Compound & Symmetry & Theory & Formation enthalpy [eV atom⁻¹] \\
\hline
Ta5CoRu5Pt & Imm2, orthorhombic & hybrid DFT (HSE06) & -0.46 \\